First-principles data

Q: What does r2SCAN-L give for CrV₂Nb₃ (Cmmm)?
A: The unit cell volume (12 atoms) is 185.5 Å³.

Q: What does BEEF-vdW give for AlGa₂Ca₄ (R3̄m)?
A: The unit cell volume (hexagonal axes, 21 atoms) is 601.2 Å³ and the volume per atom is 28.63 Å³.